Calculated properties

crystal	symmetry	system	method	electronic heat capacity coefficient [mJ/(mol K²)]
Ni2AuCuSn4	No. 164	-	PBEsol+DMFT	8.480
FeCo5Pd	No. 160	-	PBEsol+DMFT	103.25
L12 PtNi3	-	+1.5% strain applied along the [110] axis	PBEsol+DMFT	38.924
TaFe4Cd	No. 216	-	PBEsol+DMFT	74.16